| Compound | Space group | Theory | Result |
|---|---|---|---|
| Mn3O2F4 | P4_2/mnm, tetragonal | r2SCAN+U | rms vibrational amplitude of manganese along a single axis at T = 0 K 0.041 angstrom; rms vibrational amplitude of oxygen along a single axis at T = 0 K 0.059 angstrom; rms vibrational amplitude of fluorine along a single axis at T = 0 K 0.062 angstrom |
| Co4Ni7Ir | P-1, triclinic | DFT-r2SCAN | theoretical bandgap 0.00 eV |